trirutile NiTa2O6 was studied in r2SCAN+U, where its 1D u_rms(Ni) at 298 K equals 0.067 Å, its 1D u_rms(Ta) at 298 K equals 0.078 Å and its 1D u_rms(O) at 298 K equals 0.074 Å.
Within r2SCAN, Pd8Sn2Se [C2/m] is found to have a DOS at EF with SOC of 0.39 per eV per atom.